Simulation summary

| Formula | Space group | Method | Density of states at the Fermi level [per eV per atom] |
|---|---|---|---|
| Mg3Au2Ga3 | Cmcm | r2SCAN | 0.30 |
| LaRh6In5 | Cmmm | r2SCAN | 0.33 |
| PaSc3Ru3 | R3m | r2SCAN | 0.41 |
| G-phase Nb6Co16Si7 | - | r2SCAN | 0.63 |
| SrIn2Al2 | I4/mmm | r2SCAN | 0.24 |
| Ca2AgZn | P4/mmm | r2SCAN | 0.71 |
| YSc | C2/m | r2SCAN | 1.02 |
| La8RuIr2Pd | P2/m | r2SCAN | 0.87 |
| Mg8PtGe2 | C2/m | r2SCAN | 0.20 |
| HfTi2Pd9 | P4/mmm | r2SCAN | 0.28 |
| Zr5NiAs3 | P63/mcm | r2SCAN | 0.67 |
| CrFe14Si | Cmmm | r2SCAN | 0.58 |
| W3Ir2N | P4_132 | r2SCAN | 0.72 |
| BaLa5Zn4 | P4/mmm | r2SCAN | 0.95 |
| MgNiSi | P4/nmm | r2SCAN | 0.49 |
| CaCu3Al5 | Cmcm | r2SCAN | 0.30 |
| RbAg2AsCl8 | P-1 | r2SCAN+rVV10 | 0.13 |
| Zr2Pd3Zn2 | C2/m | r2SCAN | 0.57 |
| Ca2CoRh2 | Immm | r2SCAN | 0.48 |
| UCu4Ag | F-43m | r2SCAN | 0.64 |
| HfTiMn | Imma | r2SCAN | 1.00 |
| MgRhPdSb | F-43m | r2SCAN | 0.60 |
| CaRhGa2 | Cmcm | r2SCAN | 0.48 |
| YAgGa6 | P4/mmm | r2SCAN | 0.17 |
| CoPtSi4 | R-3m | r2SCAN | 0.17 |
| Mo2IrPd | Pmm2 | r2SCAN | 0.63 |
| Y6Mg23Te | Fm-3m | r2SCAN | 0.60 |
| Sr2Pd3AgGe4 | P-4m2 | r2SCAN | 0.46 |
| Ti3Bi | Cmcm | r2SCAN | 0.89 |
| SrCu6Zn6 | Immm | r2SCAN | 0.33 |
| NiAgZn6 | P4/mmm | r2SCAN | 0.24 |
| Ba6Au5As | Immm | r2SCAN | 0.71 |